We ran r2SCAN on rhombohedral CuRu$_{3}$O$_{12}$ in R3c and found that its average phonon wavenumber is 367 cm⁻¹, its Debye characteristic temperature from the first moment of the phonon spectrum is 704 K, its maximum phonon gap is 396 cm⁻¹, its zero-point energy (ZPE) is 68.2 meV atom⁻¹ and its mass-specific isochoric heat capacity at 298 K is 0.534 J/g·K.
When Al on Zn's site next to Cl on S's site in zinc-blende ZnS in F-43m is calculated with HSE06 (remark: Al_Zn–Cl_S(+2) is lower with its parts further apart; the host may rearrange around Al_Zn–Cl_S(0)), the (+2/0) level relative to the valence band maximum is 2.69 eV and the (+2/0) level's depth below the conduction band minimum is 0.69 eV.
We ran r2SCAN+U+rVV10 on monoclinic MnSn$_{2}$(BO$_{3}$)$_{2}$ in C2/m and found that its b-axis electron effective mass is 0.26 m₀, its effective mass m$_{n}$* for electrons 8° away from [101] is 0.66 m₀ and its effective mass m$_{n}$* for electrons 23° away from [10$\bar{1}$] is 1.2 m₀.
We ran r2SCAN on orthorhombic BaMg$_{5}$Au$_{2}$ in Immm and found that its density of states at the Fermi energy including spin-orbit interaction is 0.55 per eV per atom.
When monoclinic TeSe$_{5}$ in C2 is calculated with r2SCAN+rVV10, the NN Se–Se separation is 2.38 Å and the Te–Se nearest-neighbor distance is 2.61 Å.
We ran r2SCAN on monoclinic ZnZrNb$_{2}$O$_{8}$ in P2 and found that its vibrational free energy at 50 K is 67 meV atom⁻¹, its vibrational free energy at 100 K is 66 meV atom⁻¹, its vibrational free energy at 200 K is 57 meV atom⁻¹, its vibrational free energy at 298 K is 41 meV atom⁻¹, its vibrational free energy at 600 K is -45 meV atom⁻¹ and its vibrational free energy at 1000 K is -213 meV atom⁻¹.
We ran r2SCAN+rVV10 on rhombohedral Na$_{4}$Ce$_{3}$PaSe$_{8}$ in R$\bar{3}$m and found that its density of states at the Fermi energy including spin-orbit interaction is 0.61 per eV per atom.
When tetragonal Ba$_{2}$Au$_{7}$In in P$\bar{4}$m2 is calculated with r2SCAN, the ε″ (interband, 0.5 eV) is 55, the ε″ (interband, 0.75 eV) is 41, the ε″ (interband, 1 eV) is 35, the ε″ (interband, 1.25 eV) is 27, the ε″ (interband, 1.5 eV) is 20 and the ε″ (interband, 2 eV) is 10.
When tetragonal ordered Mg$_{0.2}$Cd$_{0.8}$Se in I$\bar{4}$ is calculated with r2SCAN+rVV10, the elastic stiffness C16 is 6.7 GPa.
When tetragonal BaLa$_{2}$CuO$_{5}$ in I4cm is calculated with r2SCAN+U, the T$_{C}$ is 3.3 K, the MFA critical temperature T$_{c}$ is 4.1 K, the paramagnetic Curie–Weiss temperature is 4.1 K, the magnon energy bandwidth is 3.5 meV, the spin stiffness D is 13 meV Å² and the exchange stiffness constant is 0.04 pJ/m. Measurements on BaLa2CuO5 (La 422-phase, tetragonal P4/mbm) find a Curie temperature of 5 K.
We ran r2SCAN on tetragonal BaSbS$_{2}$F in P4/nmm and found that its 3p orbital population per S atom (occupied states) is 4.8, its occupied S 3p band center relative to the valence band maximum is -2.26 eV, its 2p orbital population per F atom (occupied states) is 5.8 and its occupied F 2p band center relative to the valence band maximum is -4.45 eV.
We ran r2SCAN on the F–H complex (F$_{\mathrm{O}}$–H$_{\mathrm{i}}$) in MgO (magnesium oxide) and found that its association energy for (F$_{\mathrm{O}}$-H$_{\mathrm{i}}$)$^{••}$ from F$_{\mathrm{O}}^{•}$ + H$_{\mathrm{i}}^{•}$ (positive if bound) is -0.39 eV and its association energy for (F$_{\mathrm{O}}$-H$_{\mathrm{i}}$)$^{×}$ from F$_{\mathrm{O}}^{•}$ + H$_{\mathrm{i}}$′ (positive if bound) is 1.92 eV.